1. Ba2Ag4InSn3 [P-4m2]: r2SCAN meta-GGA average volume per atom 26.8 Å3/atom
2. calcium selenate [P21/c]: r2SCAN meta-GGA electric field gradient V_zz at Ca -1.41 ×10²¹ V/m², calcium electric field gradient (EFG) asymmetry parameter 0.93, unsigned quadrupole coupling constant (QCC) of Ca 1.39 MHz, highest ν_NQR(Ca) 0.271 MHz, electric field gradient V_zz at Se 2.86 ×10²¹ V/m², selenium electric field gradient (EFG) asymmetry parameter 0.19
3. CuAg2Ga8 [Immm]: r2SCAN meta-GGA hyperbolic window width 0.00 eV, average interband dielectric loss factor ε″ over the 800–2500 nm band 79
4. ordered CdS0.75Te0.25 [P-4m2]: Stillinger-Weber (force field) C44 38.06 GPa, Poisson's ratio from the Hill-averaged bulk and shear moduli 0.254, polycrystalline P-wave velocity 4.375 km s⁻¹, polycrystalline transverse sound velocity 2.511 km s⁻¹, θ_D from the mean sound velocity 277.2 K
5. LaCoIrAsP [C222]: PBEsol+DMFT largest screened d-shell local moment in the paramagnetic phase 0.311 μ_B, maximum instantaneous local moment of a d shell 1.420 μ_B, QP mass enhancement 1.259
6. Ba2SrO3 [Immm], (0 0 1) facet: r2SCAN meta-GGA surface formation energy 0.46 J/m²
7. CoTi2S4 [C2/m], (1 0 0) facet, half a layer of Co termination above 2 S: r2SCAN meta-GGA electron work function 3.98 eV
8. NaRhSe2 [R-3m]: DFT (PBEsol) minimum optical phonon frequency ω_min at the Γ point (imaginary modes negative) 113.0 cm⁻¹
9. Sr3V2O3S4 [P63], at a temperature of 300 K: r2SCAN meta-GGA κ_L,a 1.1 W/(m K), phonon thermal conductivity along b 1.1 W/(m K), lattice thermal conductivity along the c axis 1.9 W/(m K)
10. TiO2(112) [I41/amd]/La2Si2O7(011) [P21/c]: r²SCAN+rVV10 interfacial work of separation 0.49 J/m², minimum interfacial distance 2.54 angstrom, interfacial dipole 1.46 eV
11. SrAuSbSe3 [P21/m]: r²SCAN+rVV10 real part of the dielectric function at 633 nm 14, imaginary permittivity ε″ at 633 nm 6.4
12. Au2Ga2S3Se [P3m1], at 3 GPa: DFT-LDA average volume per atom 21.4 Å3/atom
13. Zr2TiN [P63/mmc]: MS-PBEl average volume per atom 16.9 Å3/atom
14. ZnMoO2 [R-3m]: r²SCAN+U formation energy per atom -1.37 eV per atom
15. Hf3GaC [Cmcm], manganese dopant on a hafnium site (Mn_{Hf}) (14-fold site), doped with 16.7% manganese: PBEsol+DMFT largest screened d-shell local moment in the paramagnetic phase 2.138 μ_B, maximum instantaneous local moment of a d shell 2.752 μ_B
16. Hf3Si5C8 [P3m1]: AK13 conduction-band effective mass 0.49 m₀
17. HgGaSbTe [Pmn21], temperature: 300, grain: 20: Boltzmann equation in r²SCAN+rVV10 mean relative phonon linewidth at room temperature (BTE, r2SCAN) 2.76 %, fractional contribution of intermode tunnelling to κ_ph at room temperature from the phonon Boltzmann equation in r2SCAN 5.69 %
18. SrSnP [P4/nmm], electrons as charge carriers: r²SCAN+SOC (remark: The undoped crystal's own electrons and holes change the coefficient by 10 μV/K or more up to 10²¹ per cm³ at 300 K, up to 10²¹ at 600 K and up to 10²¹ at 900 K, and the second set's often at heavier doping and lower temperature too. Those values hang on the overlap, and on giving electrons and holes the same relaxation time. r2SCAN can close a real gap. HSE06 gives these bands no gap) absolute Seebeck coefficient S(T = 600 K) at doping level N = 1e+18 cm⁻³ -6 uV/K, absolute Seebeck coefficient S(T = 600 K) at doping level N = 1e+19 cm⁻³ -6 uV/K
19. Pd4Ni [Immm], on the lattice of Rh4Ni: rVV10 electronic DOS in a window of about ±0.2 eV centered on the Fermi energy 1.562 states/eV per atom, spin polarisation near the Fermi level -51.20 %, max. atomic spin moment m_s 0.871 μ_B
20. Sc4Pd5Al [P4/mmm]: r2SCAN meta-GGA scandium 3d density of states at the Fermi energy per eV per scandium atom 0.65, palladium 4d density of states at the Fermi energy per eV per palladium atom 0.19, aluminum 3p density of states at the Fermi energy per eV per aluminum atom 0.41
21. ordered Ga0.875Al0.125Sb [F-43m], missing aluminum atom (v_{Al}), defect formation energy minimized over growth conditions: r²SCAN+rVV10 with HSE06 band edges (remark: further charges may be stable) formation energy ΔE_f with the Fermi level at the center of the bandgap 1.65 eV
22. ZnCo3MnFe6GeO16 [Cm]: r²SCAN+U rigidity modulus 69 GPa, Young's modulus 183 GPa
23. Ni2AuZn4 [I4/mmm]: r2SCAN meta-GGA interband contribution to ε_2 at 3 eV 13, interband contribution to ε_2 at 5 eV 4.9
24. FeZnAl2 [P4/mmm]: r2SCAN meta-GGA real part of the dielectric function at 633 nm 0.22, imaginary permittivity ε″ at 633 nm 26
25. ordered Ge0.5Si0.5C [P-4m2], at 5 GPa: DFT-LDA computed bandgap energy 1.45 eV
26. TiNbGa2 [P4/mmm]: r2SCAN meta-GGA rigidity modulus 67.2 GPa, Young's modulus 174 GPa, Poisson's ratio 0.30, density 7.35 g/cm3, bulk modulus under hydrostatic loading 144 GPa, universal elastic anisotropy (A_U) 2.3
27. FeIn3 [P42/mnm]: SevenNet-0 (machine-learned potential) (remark: doubtful: it relaxed to a cell whose proportions differ from the given one's by over 8%; without LO-TO splitting) highest Γ-point phonon frequency 271 cm⁻¹
28. Na3Cr2VTe6 [C2/m]: HSE06 hybrid DFT computed bandgap energy 0.40 eV
29. TaRuRhPt [Pmmm]: r2SCAN meta-GGA rigidity modulus 176 GPa, Young's modulus 441 GPa, Poisson's ratio 0.25, density 16.3 g/cm3, bulk modulus under hydrostatic loading 298 GPa, universal elastic anisotropy (A_U) 0.38
30. CsAcTiO4 [P21/m]: r2SCAN meta-GGA computed bandgap energy 4.72 eV
31. Sc2Se2Te [R-3m]: rVV10 bulk modulus 35 GPa
32. YNiAl2 [Cmcm]: DFT (PBEsol) bulk modulus 98 GPa